DFT results

compound	symmetry	method	E_f [eV per atom]
Cu2GeO3	No. 9	r²SCAN	-0.98